Calculated properties

PBE+U run on Gd₃Nd₂Sb₃ in P6₃/mcm, hexagonal finished: cell volume (Z = 2) = 474.7 Å³
B3LYP run on hexagonal GaMnPt in P6₃/mmc, hexagonal finished: cell volume = 96.96 Å³, number of formula units Z = 2
PBEsol+D3(BJ) run on rock-salt calcium oxide finished: cell volume = 105.9 Å³, number of formula units Z = 4
r2SCAN meta-GGA run on MgO₄Y₂ in Fd3̄m, cubic finished: cell volume (Z = 8) = 801.9 Å³
r²SCAN+rVV10+SOC run on Ag₂I₆InY in R3, rhombohedral finished: cell volume (hexagonal axes, 30 atoms) = 1103 Å³
r2SCAN meta-GGA run on GeSnTb in Cmcm, orthorhombic finished: cell volume (12 atoms) = 286.6 Å³
r2SCAN meta-GGA run on Na2Ag3F8 in P-1 finished: cell volume = 199.0 Å³, number of formula units Z = 1
r2SCAN meta-GGA run on Mn₅O₁₃Sr₅ in P4/m, tetragonal finished: cell volume (Z = 1) = 281.3 Å³